Calculated properties

| compound | symmetry | case | theory | maximum PF/τ at room temperature [×10¹⁰ W/(m K² s)] | maximum PF/τ at 600 K [×10¹⁰ W/(m K² s)] | maximum PF/τ at 900 K [×10¹⁰ W/(m K² s)] |
|---|---|---|---|---|---|---|
| Ag1 Ba1 F1 Se1 | P4/nmm | hole transport | r2SCAN + SOC | 6.4 | 18 | 28 |